Computed values

At the r²SCAN + spin-orbit coupling level, CuIn3Se5 (space group P1) shows a valence-band spin-orbit splitting ΔSO of 0.15 eV, a valence-band spin-splitting energy of 0.00 meV, a valence-band spin-splitting constant of 0.31 eV Å, a conduction-band spin splitting of 0.00 meV and a CB spin-splitting coefficient α of 0.16 eV Å.
According to r²SCAN + spin-orbit coupling, antifluorite dilithium polonide has a valence-band spin-orbit splitting ΔSO of 2.59 eV, a valence-band spin-splitting energy of 0.00 meV, a valence-band spin-splitting constant of 0.00 eV Å, a conduction-band spin splitting of 0.00 meV and a CB spin-splitting coefficient α of 0.00 eV Å.
At the r²SCAN + spin-orbit coupling level, MgCdZn2S4 (space group I-42m) shows a valence-band spin-orbit splitting ΔSO of 0.059 eV, a valence-band spin-splitting energy of 0.00 meV and a conduction-band spin splitting of 0.00 meV.
According to r²SCAN + spin-orbit coupling, LiCu3ZrS4 (space group P-43m) has a valence-band spin-orbit splitting ΔSO of 0.060 eV, a valence-band spin-splitting energy of 0.00 meV and a conduction-band spin splitting of 0.00 meV.
At the r²SCAN + spin-orbit coupling level, CuIn3P2S2 (space group P-4m2) shows a valence-band spin-orbit splitting ΔSO of 0.059 eV, a valence-band spin-splitting energy of 31 meV, a valence-band spin-splitting constant of 0.38 eV Å, a conduction-band spin splitting of 0.00 meV and a CB spin-splitting coefficient α of 0.12 eV Å.